Calculated properties

[PBEsol+DMFT] hexagonal Ti2Se3Te in #187: maximum PM-phase persistent d-shell moment = 0.114 μB, maximum instantaneous local moment of a d shell = 1.569 μB, quasiparticle mass enhancement 1/Z = 1.116
[r2SCAN+rVV10] monoclinic C5H6ClN3 in #14: C 2p electron count per atom (filled states) = 2.7, DOS-weighted average of E − E_VBM over occupied C 2p states = -5.44 eV, H 1s electron count per atom (filled states) = 0.6, DOS-weighted average of E − E_VBM over occupied H 1s states = -6.56 eV, N 2p electron count per atom (filled states) = 3.7, DOS-weighted average of E − E_VBM over occupied N 2p states = -4.62 eV
[r2SCAN] orthorhombic Sc2S3 in #70, As-on-S substitution (site 1 of 2), 1 out of 24: substitution energy E_sub = 3.20 eV
[r2SCAN] SrCu2In5 in Immm: Cu 3d electron count per atom (filled states) = 9.7, copper 3d band centre (filled states only, Fermi level at zero) = -3.47 eV, In 5s electron count per atom (filled states) = 1.2, indium 5s band centre (filled states only, Fermi level at zero) = -5.65 eV, In 5p electron count per atom (filled states) = 2.3, indium 5p band centre (filled states only, Fermi level at zero) = -3.33 eV
[r2SCAN+rVV10] MoTe2 in P-6m2, +2% biaxial strain in the (0001) plane: out-of-plane strain ε⊥ for the (0001) orientation = -0.674 %
[r2SCAN+rVV10] tetragonal InAg2AsTe4 in #82 (remark: elastically unstable): second-order elastic constant C11 = 50.9 GPa, second-order elastic constant C12 = 41.9 GPa, second-order elastic constant C13 = 40.0 GPa, second-order elastic constant C33 = 48.5 GPa, second-order elastic constant C44 = -7.1 GPa, second-order elastic constant C66 = 6.4 GPa
[r2SCAN+rVV10 with HSE06 band edges] indium oxide (110)/polar orthorhombic zirconia(110) interface: valence band discontinuity ΔEv (positive if higher in In2O3) = -0.34 eV, conduction band discontinuity ΔEc (positive if higher in In2O3) = -3.23 eV
[DD-RSH-CAM with spin-orbit coupling] hexagonal Zn3LaN3 in #194: theoretical energy band gap = 2.03 eV